{"compound": "Cu8Ge3", "space_group": "C2/m, No. 12", "method": "DFT (r2SCAN)", "unit cell volume (Z = 2) [Å³]": 276.5}
{"compound": "PbVO3", "space_group": "P4/nmm", "method": "DFT (r2SCAN)", "unit cell volume (20 atoms) [Å³]": 307.6}
{"compound": "calcite CaCO3", "space_group": "R-3c, No. 167", "method": "MACE-MPA-0 (machine-learned potential)", "unit cell volume (hexagonal axes) [Å³]": 378.5, "number of formula units Z": 6}
{"compound": "PbUO4", "space_group": "Cmmm", "method": "DFT (r2SCAN)", "unit cell volume (Z = 2) [Å³]": 201.1}